Computed values

hexagonal Fe$_2$Pt in No. 194 / DFT-r2SCAN / energy above the convex hull: 121 meV atom⁻¹ / cohesive energy per atom: 5.13 eV atom⁻¹ / density of states at the Fermi level: 0.51 per eV per atom / bare linear specific-heat coefficient γ$_b$: 3.60 mJ/(mol K²) / calculated density: 13.11 g/cc / SOC-corrected formation energy: -0.120 eV atom⁻¹
orthorhombic Y$_3$Ni$_4$P$_4$ in No. 71 / DFT-r2SCAN / energy above the convex hull: 11 meV atom⁻¹ / cohesive energy per atom: 5.28 eV atom⁻¹ / density of states at the Fermi level: 0.39 per eV per atom / bare linear specific-heat coefficient γ$_b$: 10.2 mJ/(mol K²) / calculated density: 6.11 g/cc
Sr3Zn4Ge4 in Immm / DFT-r2SCAN / energy above the convex hull: 64 meV atom⁻¹ / cohesive energy per atom: 2.91 eV atom⁻¹ / density of states at the Fermi level: 0.19 per eV per atom / bare linear specific-heat coefficient γ$_b$: 4.8 mJ/(mol K²) / calculated density: 5.73 g/cc
tetragonal Fe$_2$Pt$_9$Ag in No. 123 / DFT-r2SCAN / energy above the convex hull: 20 meV atom⁻¹ / cohesive energy per atom: 5.48 eV atom⁻¹ / density of states at the Fermi level: 0.71 per eV per atom / bare linear specific-heat coefficient γ$_b$: 20.2 mJ/(mol K²) / calculated density: 18.22 g/cc / SOC-corrected formation energy: -0.186 eV atom⁻¹
cubic Pd$_3$VS$_4$ in No. 215 / DFT-r2SCAN / energy above the convex hull: 135 meV atom⁻¹ / cohesive energy per atom: 4.16 eV atom⁻¹ / density of states at the Fermi level: 1.27 per eV per atom / bare linear specific-heat coefficient γ$_b$: 24.00 mJ/(mol K²) / calculated density: 4.57 g/cc
tetragonal Ca$_2$RuCu$_3$Ga$_4$ in No. 115 / DFT-r2SCAN / energy above the convex hull: 23 meV atom⁻¹ / cohesive energy per atom: 3.71 eV atom⁻¹ / density of states at the Fermi level: 0.37 per eV per atom / bare linear specific-heat coefficient γ$_b$: 8.7 mJ/(mol K²) / calculated density: 6.22 g/cc
hexagonal Hf$_3$C$_2$As in No. 194 / DFT-r2SCAN / energy above the convex hull: 0.0 meV atom⁻¹ / cohesive energy per atom: 7.31 eV atom⁻¹ / density of states at the Fermi level: 0.29 per eV per atom / bare linear specific-heat coefficient γ$_b$: 4.02 mJ/(mol K²) / calculated density: 11.98 g/cc / SOC-corrected formation energy: -1.114 eV atom⁻¹
trigonal TiMoGaC in No. 164 / DFT-r2SCAN / energy above the convex hull: 68 meV atom⁻¹ / cohesive energy per atom: 5.71 eV atom⁻¹ / density of states at the Fermi level: 0.27 per eV per atom / bare linear specific-heat coefficient γ$_b$: 2.56 mJ/(mol K²) / calculated density: 7.00 g/cc
tetragonal Y$_4$Mg$_3$Pd in No. 123 / DFT-r2SCAN / energy above the convex hull: 27 meV atom⁻¹ / cohesive energy per atom: 3.51 eV atom⁻¹ / density of states at the Fermi level: 0.71 per eV per atom / bare linear specific-heat coefficient γ$_b$: 13.44 mJ/(mol K²) / calculated density: 4.29 g/cc
tetragonal CrRuZn in No. 107 / DFT-r2SCAN / energy above the convex hull: 68 meV atom⁻¹ / cohesive energy per atom: 3.76 eV atom⁻¹ / density of states at the Fermi level: 0.33 per eV per atom / bare linear specific-heat coefficient γ$_b$: 2.37 mJ/(mol K²) / calculated density: 9.02 g/cc
tetragonal Fe$_3$Co in No. 129 / DFT-r2SCAN / energy above the convex hull: 0.0 meV atom⁻¹ / cohesive energy per atom: 4.81 eV atom⁻¹ / density of states at the Fermi level: 0.38 per eV per atom / bare linear specific-heat coefficient γ$_b$: 3.56 mJ/(mol K²) / calculated density: 8.17 g/cc
FePd12Sn3 in P4/mmm / DFT-r2SCAN / energy above the convex hull: 14 meV atom⁻¹ / cohesive energy per atom: 4.38 eV atom⁻¹ / density of states at the Fermi level: 0.42 per eV per atom / bare linear specific-heat coefficient γ$_b$: 16.0 mJ/(mol K²) / calculated density: 11.22 g/cc / SOC-corrected formation energy: -0.396 eV atom⁻¹
cubic MgZrCoRh in No. 216 / DFT-r2SCAN / energy above the convex hull: 62 meV atom⁻¹ / cohesive energy per atom: 4.85 eV atom⁻¹ / density of states at the Fermi level: 0.39 per eV per atom / bare linear specific-heat coefficient γ$_b$: 3.64 mJ/(mol K²) / calculated density: 7.36 g/cc
orthorhombic TaRu$_3$ in No. 62 / DFT-r2SCAN / energy above the convex hull: 108 meV atom⁻¹ / cohesive energy per atom: 6.87 eV atom⁻¹ / density of states at the Fermi level: 0.70 per eV per atom / bare linear specific-heat coefficient γ$_b$: 6.56 mJ/(mol K²) / calculated density: 13.79 g/cc / SOC-corrected formation energy: -0.164 eV atom⁻¹
orthorhombic YCo$_2$AlC in No. 63 / DFT-r2SCAN / energy above the convex hull: 95 meV atom⁻¹ / cohesive energy per atom: 5.30 eV atom⁻¹ / density of states at the Fermi level: 0.51 per eV per atom / bare linear specific-heat coefficient γ$_b$: 6.00 mJ/(mol K²) / calculated density: 6.00 g/cc
trigonal LiBa$_3$Tc$_2$O$_9$ in No. 164 / DFT-r2SCAN / energy above the convex hull: 0.0 meV atom⁻¹ / cohesive energy per atom: 5.47 eV atom⁻¹ / density of states at the Fermi level: 0.22 per eV per atom / bare linear specific-heat coefficient γ$_b$: 7.8 mJ/(mol K²) / calculated density: 6.36 g/cc
orthorhombic Co$_3$Pd$_5$ in No. 65 / DFT-r2SCAN / energy above the convex hull: 46 meV atom⁻¹ / cohesive energy per atom: 4.31 eV atom⁻¹ / density of states at the Fermi level: 0.65 per eV per atom / bare linear specific-heat coefficient γ$_b$: 12.32 mJ/(mol K²) / calculated density: 10.72 g/cc
monoclinic RbAgPuSeS$_2$ in No. 11 / r²SCAN+rVV10 / energy above the convex hull: 18 meV atom⁻¹ / cohesive energy per atom: 4.12 eV atom⁻¹ / density of states at the Fermi level: 0.33 per eV per atom / bare linear specific-heat coefficient γ$_b$: 4.62 mJ/(mol K²) / calculated density: 5.88 g/cc / SOC-corrected formation energy: -1.372 eV atom⁻¹
Ca2AuZnSn2 in P-6m2 / DFT-r2SCAN / energy above the convex hull: 60 meV atom⁻¹ / cohesive energy per atom: 3.23 eV atom⁻¹ / density of states at the Fermi level: 0.49 per eV per atom / bare linear specific-heat coefficient γ$_b$: 6.90 mJ/(mol K²) / calculated density: 6.44 g/cc / SOC-corrected formation energy: -0.643 eV atom⁻¹
orthorhombic TiTa$_6$Rh in No. 38 / DFT-r2SCAN / energy above the convex hull: 36 meV atom⁻¹ / cohesive energy per atom: 7.42 eV atom⁻¹ / density of states at the Fermi level: 0.88 per eV per atom / bare linear specific-heat coefficient γ$_b$: 16.56 mJ/(mol K²) / calculated density: 14.92 g/cc / SOC-corrected formation energy: -0.189 eV atom⁻¹
TaNbMo6 in Amm2 / DFT-r2SCAN / energy above the convex hull: 27 meV atom⁻¹ / cohesive energy per atom: 6.11 eV atom⁻¹ / density of states at the Fermi level: 0.41 per eV per atom / bare linear specific-heat coefficient γ$_b$: 7.84 mJ/(mol K²) / calculated density: 10.93 g/cc / SOC-corrected formation energy: -0.090 eV atom⁻¹
hexagonal Hf$_4$C$_2$PS in No. 187 / DFT-r2SCAN / energy above the convex hull: 22 meV atom⁻¹ / cohesive energy per atom: 7.24 eV atom⁻¹ / density of states at the Fermi level: 0.33 per eV per atom / bare linear specific-heat coefficient γ$_b$: 6.16 mJ/(mol K²) / calculated density: 11.08 g/cc / SOC-corrected formation energy: -1.357 eV atom⁻¹
orthorhombic CaRh$_2$Al$_{10}$ in No. 63 / DFT-r2SCAN / energy above the convex hull: 0.0 meV atom⁻¹ / cohesive energy per atom: 4.33 eV atom⁻¹ / density of states at the Fermi level: 0.16 per eV per atom / bare linear specific-heat coefficient γ$_b$: 4.8 mJ/(mol K²) / calculated density: 4.07 g/cc
orthorhombic Sc$_2$Pd$_5$Ga in No. 55 / DFT-r2SCAN / energy above the convex hull: 0.0 meV atom⁻¹ / cohesive energy per atom: 4.81 eV atom⁻¹ / density of states at the Fermi level: 0.63 per eV per atom / bare linear specific-heat coefficient γ$_b$: 11.92 mJ/(mol K²) / calculated density: 9.12 g/cc
tetragonal MnFe$_2$PtN in No. 123 / DFT-r2SCAN / energy above the convex hull: 42 meV atom⁻¹ / cohesive energy per atom: 4.95 eV atom⁻¹ / density of states at the Fermi level: 0.53 per eV per atom / bare linear specific-heat coefficient γ$_b$: 6.20 mJ/(mol K²) / calculated density: 10.57 g/cc / SOC-corrected formation energy: -0.334 eV atom⁻¹
tetragonal CaY$_2$In$_9$ in No. 123 / DFT-r2SCAN / energy above the convex hull: 12 meV atom⁻¹ / cohesive energy per atom: 3.15 eV atom⁻¹ / density of states at the Fermi level: 0.47 per eV per atom / bare linear specific-heat coefficient γ$_b$: 13.3 mJ/(mol K²) / calculated density: 6.97 g/cc
monoclinic InZr$_2$Te$_4$ in No. 10 / r²SCAN+rVV10 / energy above the convex hull: 50 meV atom⁻¹ / cohesive energy per atom: 4.38 eV atom⁻¹ / density of states at the Fermi level: 0.39 per eV per atom / bare linear specific-heat coefficient γ$_b$: 6.44 mJ/(mol K²) / calculated density: 5.80 g/cc / SOC-corrected formation energy: -0.850 eV atom⁻¹
CaCu3In2 in Cmcm / DFT-r2SCAN / energy above the convex hull: 159 meV atom⁻¹ / cohesive energy per atom: 3.23 eV atom⁻¹ / density of states at the Fermi level: 0.41 per eV per atom / bare linear specific-heat coefficient γ$_b$: 5.76 mJ/(mol K²) / calculated density: 6.60 g/cc
monoclinic ScPd$_2$Au$_8$ in No. 12 / DFT-r2SCAN / energy above the convex hull: 23 meV atom⁻¹ / cohesive energy per atom: 3.91 eV atom⁻¹ / density of states at the Fermi level: 0.39 per eV per atom / bare linear specific-heat coefficient γ$_b$: 10.1 mJ/(mol K²) / calculated density: 16.16 g/cc / SOC-corrected formation energy: -0.319 eV atom⁻¹
tetragonal Ca$_2$MgPd$_3$Si$_4$ in No. 115 / DFT-r2SCAN / energy above the convex hull: 92 meV atom⁻¹ / cohesive energy per atom: 4.32 eV atom⁻¹ / density of states at the Fermi level: 0.40 per eV per atom / bare linear specific-heat coefficient γ$_b$: 9.3 mJ/(mol K²) / calculated density: 4.92 g/cc
orthorhombic LaPd$_6$Au$_6$ in No. 71 / DFT-r2SCAN / energy above the convex hull: 38 meV atom⁻¹ / cohesive energy per atom: 4.11 eV atom⁻¹ / density of states at the Fermi level: 0.44 per eV per atom / bare linear specific-heat coefficient γ$_b$: 13.5 mJ/(mol K²) / calculated density: 14.02 g/cc / SOC-corrected formation energy: -0.336 eV atom⁻¹
monoclinic Na$_3$Li$_2$RuO$_6$ in No. 12 / DFT-r2SCAN / energy above the convex hull: 25 meV atom⁻¹ / cohesive energy per atom: 4.03 eV atom⁻¹ / density of states at the Fermi level: 0.31 per eV per atom / bare linear specific-heat coefficient γ$_b$: 8.8 mJ/(mol K²) / calculated density: 3.79 g/cc